* Ca2Ta2O7 (space group C2/m), O vacancy, site 4i at 0.43 0 0.71: DD-RSH-CAM trap level E<sub>t</sub> − E<sub>v</sub> (−1/−2) 7.80 eV, trap depth E<sub>c</sub> − E<sub>t</sub> (−1/−2) 0.58 eV
* Zn<sub>2</sub>TeSe (space group I-42d), fluorine-for-tellurium substitution: DFT-HSE06 trap level E<sub>t</sub> − E<sub>v</sub> (+1/−1) 1.64 eV, trap depth E<sub>c</sub> − E<sub>t</sub> (+1/−1) 0.65 eV
* C (space group Fd-3m), hydrogen-tin pair (H<sub>i</sub>–Sn<sub>C</sub>): DFT-r2SCAN trap level E<sub>t</sub> − E<sub>v</sub> (+1/0) 2.19 eV, trap level E<sub>t</sub> − E<sub>v</sub> (0/−1) 3.24 eV
* rock salt BaO (space group Fm-3m), sulfur-for-oxygen substitution: DD-RSH-CAM trap level E<sub>t</sub> − E<sub>v</sub> (+2/0) 1.33 eV, trap depth E<sub>c</sub> − E<sub>t</sub> (+2/0) 3.26 eV